First-principles data

crystal, space group, method, result
Pd2PtGe2, "Cmc21, #36", r2SCAN, energy above hull (E_hull) 94 meV atom⁻¹; atomisation energy per atom 4.74 eV per atom; density of states at the Fermi energy 0.30 per eV per atom; γ_band 3.55 mJ/(mol K²); D_calc 11.5 g/cm3; SOC-corrected formation energy -0.391 eV per atom
Mg17CoAl11, Cm, r2SCAN, energy above hull (E_hull) 46 meV atom⁻¹; atomisation energy per atom 2.55 eV per atom; density of states at the Fermi energy 0.34 per eV per atom; γ_band 23.2 mJ/(mol K²); D_calc 2.29 g/cm3
ScHfMn4, "F-43m, #216", r2SCAN, energy above hull (E_hull) 38 meV atom⁻¹; atomisation energy per atom 4.01 eV per atom; density of states at the Fermi energy 0.63 per eV per atom; γ_band 8.94 mJ/(mol K²); D_calc 7.66 g/cm3; SOC-corrected formation energy -0.129 eV per atom
LaMg3Ag, "Pnma, #62", r2SCAN, energy above hull (E_hull) 47 meV atom⁻¹; atomisation energy per atom 2.54 eV per atom; density of states at the Fermi energy 0.67 per eV per atom; γ_band 7.85 mJ/(mol K²); D_calc 4.20 g/cm3
PrCoIn5, "P4/mmm, #123", r2SCAN, energy above hull (E_hull) 7 meV atom⁻¹; density of states at the Fermi energy 0.33 per eV per atom; γ_band 5.39 mJ/(mol K²); D_calc 8.01 g/cm3; M_tot (excl. 4f) 0.00 μB per formula unit
La5Ge4, "Pnma, #62", r2SCAN, energy above hull (E_hull) 13 meV atom⁻¹; atomisation energy per atom 4.86 eV per atom; density of states at the Fermi energy 0.29 per eV per atom; γ_band 6.21 mJ/(mol K²); D_calc 6.27 g/cm3
LaSc5Mg4, "P4/mmm, #123", r2SCAN, energy above hull (E_hull) 54 meV atom⁻¹; atomisation energy per atom 3.11 eV per atom; density of states at the Fermi energy 0.83 per eV per atom; γ_band 19.5 mJ/(mol K²); D_calc 3.07 g/cm3
Ca2Ga3Al5, Ibam, r2SCAN, energy above hull (E_hull) 21 meV atom⁻¹; atomisation energy per atom 3.41 eV per atom; density of states at the Fermi energy 0.22 per eV per atom; γ_band 5.2 mJ/(mol K²); D_calc 3.48 g/cm3